1. BeSiN2 (Cm): HSE06 theoretical E_g^dir 6.14 eV, density ρ 3.25 g cm⁻³, signed distance to the hull of all other phases (positive above) 41 meV atom⁻¹; vs expt.: BeSiN2 (wurtzite, P63mc): density = 3.24 g/cm³ (X-ray density)
2. chalcopyrite lithium aluminum telluride: HSE06 theoretical E_g^dir 3.08 eV
3. tetragonal TlFeO2 (I-42d): r²SCAN theoretical E_g^dir 2.30 eV
4. trigonal SrMg2Cl6 (P-31m): HSE06 theoretical E_g^dir 6.96 eV
5. hexagonal potassium antimonide: HSE06 theoretical E_g^dir 0.98 eV; vs expt.: band gap = 1.1 eV (hexagonal, Na3As type, n-type)
6. tetragonal thallium bromide (P42/nmc): HSE06 theoretical E_g^dir 2.81 eV; vs expt.: TlBr (CsCl structure, Pm-3m): smallest direct gap = 3.02 eV (4.2 K, X6+ to X6-)
7. tetragonal Tl2SbF5 (P4mm): HSE06 theoretical E_g^dir 5.03 eV
8. tetragonal Ca2Sb (I4/mmm): r²SCANh theoretical E_g^dir 0.67 eV, density ρ 3.54 g cm⁻³; vs expt.: Ca2Sb (I4mm): density = 3.65 g/cm³ (single crystal)
9. tetragonal Rb2GeBr4 (I4/mmm): HSE06 theoretical E_g^dir 1.55 eV
10. LiHfPdGa (F-43m): HSE06 theoretical E_g^dir 1.82 eV, density ρ 9.76 g cm⁻³
11. RbNbBr6 (F-43m): HSE06 theoretical E_g^dir 2.23 eV
12. Ba2AuSb (Fm-3m): HSE06 theoretical E_g^dir 1.34 eV
13. monoclinic lanthanum metaborate (P21): r²SCAN theoretical E_g^dir 5.43 eV
14. cubic perovskite cesium calcium fluoride: HSE06 theoretical E_g^dir 9.12 eV, density ρ 4.06 g cm⁻³, signed distance to the hull of all other phases (positive above) -10 meV atom⁻¹
15. HfW2O8 (C2/m): HSE06 theoretical E_g^dir 4.76 eV, density ρ 5.98 g cm⁻³, signed distance to the hull of all other phases (positive above) 7 meV atom⁻¹
16. monoclinic Ag2PbBr4 (C2/m): r²SCAN theoretical E_g^dir 2.68 eV
17. orthorhombic thallium cadmium fluoride (Pnma): HSE06 theoretical E_g^dir 3.94 eV
18. RhTe6Cl3 (R-3c): HSE06 theoretical E_g^dir 2.11 eV
19. β-gallium oxyhydroxide (Pmn21): r²SCAN theoretical E_g^dir 4.10 eV; vs expt.: GaO(OH) (α, orthorhombic, Pnma): optical gap = 5.27 eV (direct allowed, sol-gel film on quartz annealed at 300 C, UV-VIS absorption)
20. Sr3TeO6 (R-3): HSE06 theoretical E_g^dir 5.52 eV
21. ZnBe4O5 (I-4m2): r²SCAN theoretical E_g^dir 4.22 eV
22. Na4FeO3 (Cc): r²SCAN theoretical E_g^dir 1.59 eV
23. NaLaTiReO6 (P21): HSE06 theoretical E_g^dir 1.70 eV, density ρ 6.89 g cm⁻³
24. monoclinic KRa2Nb3O10 (Pm): HSE06 theoretical E_g^dir 3.14 eV, theoretical band gap including spin-orbit coupling 2.17 eV, density ρ 6.36 g cm⁻³, signed distance to the hull of all other phases (positive above) 33 meV atom⁻¹